| Compound | Symmetry | Case | Method | (1+/1−) thermodynamic transition level above the valence band edge [eV] | (1+/1−) thermodynamic transition level below the conduction band edge [eV] |
|---|---|---|---|---|---|
| monoclinic Al$_{14}$Mg$_{3}$O$_{24}$ | Cm | Si atom occupying an Al lattice site (Si$_\text{Al}$), Wyckoff site 2a, x = 0.67, y = 0, z = 0.67 | DD-RSH-CAM | 7.01 | 1.57 |